[r²SCAN+rVV10] VNi₂ (I4/mmm): unit cell volume (Z = 2) = 67.11 Å³
[LDA] GeYSb₃Te₇ (P3m1): volume of the conventional unit cell = 366.3 Å³, number of formula units Z = 1
[PBE] Sr₂SbVO₆ (Pm): cell volume (Z = 1) = 161.2 Å³
[HSE06] Mn₂FeSi (F4̄3m) (remark: not the ground state; doubtful): unit cell volume (16 atoms) = 223.8 Å³
[PBEsol] ordered In₀.₈Al₀.₂P (R3m): volume of the conventional unit cell (hexagonal axes) = 730.3 Å³, number of atoms in the cell = 30
[PBE] antiperovskite Ca₃GeN: volume of the conventional unit cell (Z = 1) = 111.7 Å³
[r2SCAN] CoNi₂Ir₈ (C2/m): unit cell volume = 294.1 Å³, number of atoms in the cell = 22
[r2SCAN] geversite (platinum diantimonide): volume of the unit cell (12 atoms) = 275.2 Å³
[r2SCAN] La6N5F (C2/m): volume of the conventional unit cell (Z = 2) = 442.6 Å³
[r2SCAN] LiIrTeO₆ (P3̄1c): cell volume V (18 atoms) = 210.8 Å³
[PBEsol] BaCd₂Al (Cmcm): cell volume V = 421.6 Å³, number of atoms in the cell = 16
[PBEsol] PdNiSi (P4/nmm): volume of the unit cell = 74.50 Å³, number of formula units Z = 2
[EAM (force field)] TaW (I41/amd): unit-cell volume (Z = 8) = 268.2 Å³
[r2SCAN] Li₂Cu₂NpSe₄ (C2/m): unit cell volume = 377.3 Å³, number of formula units Z = 2
[r²SCAN+rVV10] AgBi₇Sb₂₄Se₄₈ (Cm): unit-cell volume = 4536 Å³, number of atoms in the cell = 160, volume per atom = 28.35 Å³
[PBEsol] EuMnSbF (Pmmn): volume of the conventional unit cell = 156.1 Å³, number of formula units Z = 2